First-principles data

According to DFT-r2SCAN, Ba4SSeTe2 in P2/m, No. 10 has a mean static relative permittivity ε_s of 12.1, a mean polar phonon frequency of 22 meV and a mean phonon frequency of 12 meV.
At the DFT-r2SCAN level, stannite-type CuInS4Zn2 shows a mean static relative permittivity ε_s of 9.6, a mean polar phonon frequency of 38 meV and a mean phonon frequency of 25 meV.
At the DFT-r2SCAN level, cubic BAs in F-43m shows a mean static relative permittivity ε_s of 9.4, a mean polar phonon frequency of 87 meV and a mean phonon frequency of 55 meV.
According to DFT-r2SCAN, Mg2SSe in R-3m, No. 166 has a mean static relative permittivity ε_s of 16.3, a mean polar phonon frequency of 44 meV and a mean phonon frequency of 24 meV.
According to DFT-r2SCAN, GeO4Si in I-4, No. 82 has a mean static relative permittivity ε_s of 4.3, a mean polar phonon frequency of 81 meV and a mean phonon frequency of 62 meV.